Calculated properties

Q: What does DFT-PBE give for trigonal Al₂BAs₃ [P3m1]?
A: The conventional cell volume is 122.4 Å³ and the number of atoms in the cell is 6.

Q: What does PET-OMAD-S (machine-learned potential) give for rhombohedral Pb₂STe [R3̄m]?
A: The unit cell volume (hexagonal axes) is 353.1 Å³ and the number of atoms in the cell is 12.

Task: estimate the DFT (r2SCAN) result for monoclinic SrMo₂O₄(PO₄)₂ [P2₁/c].
Answer: volume of the unit cell 922.8 Å³ and number of atoms in the cell 68

Q: What does DFT-PBE give for hexagonal Be₃Al₂C₃ [P6₃/mmc]?
A: The unit cell volume (16 atoms) is 143.0 Å³.